Calculated properties

| compound | symmetry | functional | result |
|---|---|---|---|
| monoclinic Al1 Bi2 Ga1 O6 | P21/c, monoclinic | r²SCAN | stiffness coefficient c46 0.9 GPa |
| monoclinic In1 Sc2 Si1 | P21/m, monoclinic | r²SCAN | stiffness coefficient c46 18.1 GPa |
| triclinic Ag1 Cu3 In4 Te8 | P1, triclinic | r²SCAN+rVV10 | stiffness coefficient c11 65.9 GPa; stiffness coefficient c12 42.1 GPa; stiffness coefficient c13 42.5 GPa; stiffness coefficient c22 75.1 GPa; stiffness coefficient c23 32.7 GPa; stiffness coefficient c33 75.6 GPa |
| monoclinic N1 O1 Se2 Tb3 | C2/m, monoclinic | r²SCAN | stiffness coefficient c46 8.0 GPa |